| compound | space group | system | theory | result |
|---|---|---|---|---|
| Sr₂Ag₃ZnAl₄ | P4̄m2, no. 115 | - | r2SCAN meta-GGA | ratio of absorption cross-section to particle volume for a small sphere suspended in water at wavelengths of 400 to 700 nm 27 μm²/μm³; ratio of absorption cross-section to particle volume for a small sphere suspended in water at wavelengths of 700 to 1350 nm 4.9 μm²/μm³ |
| HfTeS | C2/m, no. 12 | - | r2SCAN+rVV10 | elastic stiffness C11 31.2 GPa; elastic stiffness C12 7.6 GPa; elastic stiffness C13 7.2 GPa; elastic stiffness C22 85.8 GPa; elastic stiffness C23 20.0 GPa; elastic stiffness C33 107 GPa |
| wollastonite (calcium metasilicate) | P1̄, no. 2 | - | r2SCAN meta-GGA | shear elastic modulus 51 GPa; Young's modulus of elasticity 131 GPa |
| Sr₂SnTeSe₅ | Cmc2₁, no. 36 | Sn-119 Moessbauer spectrometry | r2SCAN+rVV10 | Sn isomer shift relative to CaSnO₃ or SnO₂ 2.21 mm/s; Sn quadrupole splitting 0.71 mm/s; Vzz at the Sn nucleus -7.84 ×10²¹ V/m²; tin electric field gradient (EFG) asymmetry parameter 0.76 |
| ScV3O6 | R3 | - | r2SCAN meta-GGA | lattice constant a 5.083 Å; c-axis lattice parameter 13.97 Å; mass density 4.682 g/cm^3; nearest-neighbor distance averaged over all atoms 1.984 Å |
| Ga₂AlS₄ | R3̄m, no. 166 | - | r2SCAN meta-GGA | r2SCAN-calculated ε_inf 5.63 |
| LaFe₂SnO₆ | P1, no. 1 | - | r2SCAN+U | single-axis rms displacement u_rms (La, 298 K) 0.083 Å; single-axis rms displacement u_rms (Fe, 298 K) 0.074 Å; single-axis rms displacement u_rms (Sn, 298 K) 0.063 Å; single-axis rms displacement u_rms (O, 298 K) 0.084 Å |
| Sc₄HfN₄ | R3̄m, no. 166 | - | r2SCAN meta-GGA | electron–phonon coupling constant λ 0.37; relative contribution of the three lowest phonon branches to λ 8 %; superconducting critical temperature Tc 0.40 K; anisotropic superconducting transition temperature 0.46 K; McMillan Tc 0.47 K; superconducting transition temperature from the Allen–Dynes formula 0.48 K |
| BeGeS₂Cl₂ | I4₁/a, no. 88 | - | r2SCAN meta-GGA | bulk elastic modulus 20 GPa |
| NbRu₅Si₄ | P4/mmm, no. 123 | Ru-99 Moessbauer spectrometry | r2SCAN meta-GGA | site-averaged isomer shift δIS (rel. to Ru metal) -0.35 mm/s |
| seligmannite (PbCuAsS₃) | - | - | r2SCAN meta-GGA | band-gap shift per unit pressure 9.6 meV/GPa; theoretical band gap volume deformation potential -0.28 eV; theoretical dE_g^dir/d ln V 0.09 eV; modulus of hydrostatic compression 29.1 GPa |
| NbCuAl₂ | P4/mmm, no. 123 | - | r2SCAN meta-GGA | elastic stiffness C11 257 GPa; elastic stiffness C12 94.8 GPa; elastic stiffness C13 91.9 GPa; elastic stiffness C33 257 GPa; elastic stiffness C44 101 GPa; elastic stiffness C66 115 GPa |